Calculated properties

compound; symmetry; functional; result
BaCaSi4; P2/m; PET-OMAD-S (machine-learned potential); "unit cell volume 136.7 Å³; number of formula units Z 1"
tetragonal Al2 Ba1 O6 Sn1; No. 123; DFT-PBEsol; "unit cell volume 106.6 Å³; number of formula units Z 1"
cubic diamond (carbon); -; DFT (r2SCAN); volume of the unit cell (8 atoms) 45.24 Å³
stannite-type Cu2HgSnS4; -; DFT (LDA); "volume of the conventional unit cell (16 atoms) 324.6 Å³; volume per atom 20.29 Å³"
orthorhombic Ba1 Hf1 O6 Sr1 Ti1; No. 47; DFT-PBEsol; unit-cell volume (10 atoms) 131.2 Å³
monoclinic selenium monoxide; No. 5; r2SCAN+rVV10; "unit cell volume 217.2 Å³; number of atoms in the cell 12"
hexagonal Al3 Ir1 Ta2; No. 194; PET-MAD-S 1.6 (machine-learned potential); "unit cell volume 183.8 Å³; number of atoms in the cell 12; volume per atom 15.32 Å³"
TiSi2C3; P3m1; PET-OMat-S (machine-learned potential); "unit cell volume 136.7 Å³; number of formula units Z 2"
monoclinic Cu2 Hg1 Se1 Si1 Te3; No. 8; hybrid DFT (HSE06); conventional cell volume (16 atoms) 429.1 Å³
monoclinic Ir1 Mo4 Nb2 Pt1; No. 6; PET-OMat-S (machine-learned potential); "unit cell volume 129.6 Å³; number of atoms in the cell 8; volume per atom 16.20 Å³"
triclinic Cd1 Hg2 Se2 Te3 Zn2; No. 1; DFT-PBEsol; "unit cell volume 587.4 Å³; number of atoms in the cell 20"
cubic N1 Pt1 V3; No. 221; BEEF-vdW; "unit cell volume 61.22 Å³; number of formula units Z 1"
tetragonal lead(II) zirconate; No. 99; revTPSS; volume of the conventional unit cell (5 atoms) 73.26 Å³
triclinic Ni2 Pd1 Pt1 Si4; No. 1; MACE-MPA-0 (machine-learned potential); unit cell volume (Z = 1) 108.3 Å³
rhombohedral As4 Hg1 In4 Te1; No. 160; MACE-MPA-0 (machine-learned potential); "unit-cell volume (hexagonal axes, 30 atoms) 933.5 Å³; volume per atom 31.12 Å³"
tetragonal Ba2 Li1 Np1 O6; No. 87; DFT (r2SCAN); volume of the unit cell (20 atoms) 294.4 Å³
tetragonal cerium disilicide; No. 141; DFT (r2SCAN); "unit-cell volume 237.2 Å³; number of formula units Z 4; volume per atom 19.77 Å³"
Ca4Ag4BiSb3; Pm; hybrid DFT (HSE06); "cell volume 306.8 Å³; number of formula units Z 1"
orthorhombic B2 Mn1 Tm2; No. 62; DFT-PBE; conventional cell volume (Z = 4) 333.8 Å³
orthorhombic Pd1 Zn5; No. 38; SevenNet-l3i5 (machine-learned potential); unit cell volume (Z = 2) 177.3 Å³
trigonal Be1 S3 Zn2; No. 156; DFT-PBEsol; "unit cell volume 105.3 Å³; number of formula units Z 1"
tetragonal In3 Ni1; No. 136; DFT (r2SCAN); "volume of the conventional unit cell 337.6 Å³; number of formula units Z 4"
rhombohedral Cl6 K3 Mg1 Na1; No. 167; DFT (r2SCAN); unit cell volume (hexagonal axes, 66 atoms) 1734 Å³
orthorhombic Cl1 Cr1 Se1; No. 59; DFT (r2SCAN); cell volume V (6 atoms) 135.5 Å³
InGa2N2As; Imm2; PET-OMAD-S (machine-learned potential); "unit-cell volume (Z = 2) 186.3 Å³; volume per atom 15.53 Å³"
URh2Ge2; I4/mmm; MACE-MPA-0 (machine-learned potential); "volume of the conventional unit cell (Z = 2) 177.5 Å³; volume per atom 17.75 Å³"
rhombohedral Al6 C5; No. 167; hybrid DFT (HSE06); "unit-cell volume (hexagonal axes) 952.4 Å³; number of formula units Z 6"
cubic Al3 In1 N4 Ti12; No. 229; DFT-PBE; "unit-cell volume 570.3 Å³; number of atoms in the cell 40"
CuPt-ordered Ga2AsP; R3m; DFT (r2SCAN); "unit cell volume (hexagonal axes) 257.6 Å³; number of formula units Z 3; volume per atom 21.47 Å³"
cubic CaHfF6; -; DFT-PBEsol; unit-cell volume (Z = 4) 610.5 Å³
orthorhombic Pb3 S2 Se1; No. 71; DFT-PBE; "cell volume V 336.6 Å³; number of atoms in the cell 12"
cubic Mg1 Mo3 Na4 O12; No. 206; DFT (r2SCAN); "cell volume V 2157 Å³; number of atoms in the cell 160; volume per atom 13.48 Å³"